{"formula": "defect chalcopyrite CdGa2Te4", "xc": "r²SCAN+rVV10", "average electron effective mass [m₀]": 0.36}
{"formula": "CsCl-type YIn", "xc": "PET-OMAD-S (machine-learned potential)", "G_H [GPa]": 22.81, "Young's modulus (Voigt–Reuss–Hill average) [GPa]": 60.59, "C11 [GPa]": 68.63, "C12 [GPa]": 53.91, "C44 [GPa]": 46.35, "Poisson's ratio (Voigt–Reuss–Hill average)": 0.328}
{"formula": "CdV2O6", "sg": "Pm", "xc": "r²SCAN+rVV10", "volumetric mass density [g/cm³]": 4.21, "formation energy ΔE_cp relative to the most competing phases [meV/atom]": 67, "cohesive energy (E_coh) [eV per atom]": 5.42, "measured": "CdV2O6 (C2/m): density 4280 kg/m³"}
{"formula": "Li2ICl", "sg": "P4/mmm", "xc": "GGA-PBE", "mean atomic volume [Å3/atom]": 22.7}
{"formula": "wurtzite ZnS", "sg": "P63mc", "case": "-3% biaxial strain in the (0001) plane, other dimensions held", "xc": "CHGNet 0.3.0 (machine-learned potential)", "strain energy [meV/atom]": 21.17, "mean in-plane normal stress in the tension-positive convention [GPa]": -5.988}
{"formula": "ScRu2Sb", "sg": "Fm-3m", "xc": "r²SCAN+rVV10", "volumetric mass density [g/cm³]": 9.68, "cohesive energy (E_coh) [eV per atom]": 5.77, "total density of states (TDOS) at E_F [per eV per atom]": 0.039}
{"formula": "ScAs", "sg": "Fm-3m", "case": "lattice fixed to that of ScSb", "xc": "GGA-PBEsol", "avg. NN distance r_NN [Å]": 2.901, "mean As-site bond distance (CN = 6) [Å]": 2.901}
{"formula": "YRuP", "sg": "P63/mmc", "xc": "r²SCAN", "ΔH_f [eV per atom]": -1.05}